MgAu₂SnS₄ (P4̄2m) / r2SCAN / unit-cell volume 187.6 Å³ / number of formula units Z 1 / volume per atom 23.45 Å³
PdTa₂Se₅ (Cmcm) / r2SCAN+rVV10 / volume of the conventional unit cell (32 atoms) 737.3 Å³
MoSn₃S₈ (R3̄m) / PBEsol / cell volume (hexagonal axes, Z = 3) 815.7 Å³ / volume per atom 22.66 Å³
In₃Ga₂AsP₄ (Imm2) / r2SCAN / volume of the conventional unit cell 479.1 Å³ / number of formula units Z 2
Zr₂Zn (I4/mmm) / PBE / cell volume V 123.2 Å³ / number of atoms in the cell 6 / volume per atom 20.54 Å³
CsOH (Cmc21) / PBE / unit cell volume (Z = 4) 238.3 Å³
Au4AgIn (Cmmm) / PBEsol / volume of the conventional unit cell 211.7 Å³ / number of atoms in the cell 12 / volume per atom 17.64 Å³
Sc₃In₂AlN₆ (Amm2) / r2SCAN / volume of the conventional unit cell (24 atoms) 273.6 Å³